Computed values

Task: estimate the HSE result for N on S's site in CsKZrS3 (C2/c) (site 8f at 0.22 0.04 0.5) (remark: further charges may be stable).
Answer: trap level E_t − E_v (3+/+) 0.39 eV, trap depth E_c − E_t (3+/+) 2.61 eV, trap level E_t − E_v (+/-) 1.09 eV and trap depth E_c − E_t (+/-) 1.91 eV

Q: What does r²SCAN give for BiCaMgO4 (Imma)?
A: The optical absorption per unit volume of a small spherical particle in water between 400 and 700 nm is 1.1 μm²/μm³ and the optical absorption per unit volume of a small spherical particle in water between 700 and 1350 nm is 7.2 μm²/μm³.

Q: What does r2SCAN+rVV10 give for K3NbO8 (I-42m)?
A: The shear modulus of elasticity is 21 GPa and the E is 54 GPa.

Q: What does HSE give for a nitrogen atom occupying a sulfur lattice site in Bi3GaS6 (Cmc2_1) (crystallographic site 8b, atomic coordinates (0.16, 0.24, 0.78))?
A: The trap level E_t − E_v (3+/2+) is 0.42 eV, the trap depth E_c − E_t (3+/2+) is 1.72 eV, the trap level E_t − E_v (2+/+) is 0.42 eV, the trap depth E_c − E_t (2+/+) is 1.72 eV, the trap level E_t − E_v (+/-) is 1.00 eV and the trap depth E_c − E_t (+/-) is 1.14 eV.

Q: What does r2SCAN+rVV10 give for the BrHoSe(001) surface (Pmmn)?
A: The E_surf is 0.12 J/m².

Q: What does r²SCAN give for Eu3Rh (Pnma)?
A: The plasma energy is 1.57 eV, the RMS Fermi velocity is 1.89 ×10⁵ m/s, the ρλ is 44.1 ×10⁻¹⁶ Ω m², the minimum plasma frequency is 1.38 eV, the largest principal value of ω_p is 1.79 eV and the resistivity–mean free path product along the best axis is 37.2 ×10⁻¹⁶ Ω m².

Task: estimate the HSE result for NaMn2MoF8 (Cmmm).
Answer: computed direct band gap 4.67 eV

Q: What does r²SCAN give for GaIr2Li4Si (P-4m2)?
A: The computed E_g^SOC is 0.00 eV.

Q: What does r²SCAN give for Sr2ScGaO5 (Cmc21)?
A: The volume is 13.6 Å^3/atom.

Q: What does r²SCAN give for NiRh2Zr3 (Cmmm)?
A: The zirconium 4d occupation number per atom is 3.0, the normalized first moment of the occupied Zr 4d projected density of states about E_F is -2.81 eV, the nickel 3d occupation number per atom is 8.8, the normalized first moment of the occupied Ni 3d projected density of states about E_F is -2.13 eV, the rhodium 4d occupation number per atom is 8.3 and the normalized first moment of the occupied Rh 4d projected density of states about E_F is -3.29 eV.

Q: What does r²SCAN give for CNTi3 (P3_112)?
A: The shear modulus of elasticity is 132 GPa and the E is 325 GPa.

Q: What does r2SCAN+rVV10 give for ZnTiO3 (0001) covered by LaSe (100) (remark: this method failed a lab check: work of separation)?
A: The work per unit area to separate the interface into two free surfaces is 1.41 J/m².